Simulation summary

We ran PBE on cubic barium titanate and found that its unit cell volume is 65.04 Å³ and its number of atoms in the cell is 5.
When CaRh2P2 [I4/mmm] is calculated with MACE-MPA-0 (machine-learned potential), the cell volume (Z = 2) is 158.8 Å³.
When KRb5Ag2Br4 [C2/m] is calculated with HSE06, the unit cell volume is 1060 Å³ and the number of atoms in the cell is 24.
We ran r²SCAN on Ca3Mg3Zn [P21/m] and found that its cell volume (14 atoms) is 403.6 Å³.
We ran r²SCANh on Ca5Si2N6 [C2/c] and found that its cell volume V is 734.2 Å³, its number of atoms in the cell is 52 and its volume per atom is 14.12 Å³.
When Ta2S [I4/mmm] is calculated with vdW-DF3-opt2, the unit cell volume is 222.6 Å³, the number of atoms in the cell is 12 and the volume per atom is 18.55 Å³.
When strontium polonide [Fm-3m] is calculated with r²SCAN+SOC, the volume of the conventional unit cell (8 atoms) is 322.7 Å³ and the volume per atom is 40.34 Å³.
We ran sX-LDA on RbLaSe2 [R-3m] and found that its cell volume (hexagonal axes, 12 atoms) is 389.8 Å³ and its volume per atom is 32.48 Å³.
We ran SevenNet-l3i5 (machine-learned potential) on Na2BaSrSb2 [P-4m2] and found that its unit cell volume (6 atoms) is 237.0 Å³.
We ran HSE06 on Sc2Co [I4/mcm] and found that its cell volume V (12 atoms) is 242.9 Å³ and its volume per atom is 20.24 Å³.
When LaNi4Al6 [P-6m2] is calculated with r²SCAN, the cell volume (Z = 1) is 165.1 Å³.
We ran SevenNet-l3i5 (machine-learned potential) on MgNi2Pd2Ag4 [Immm] and found that its cell volume V (18 atoms) is 284.5 Å³.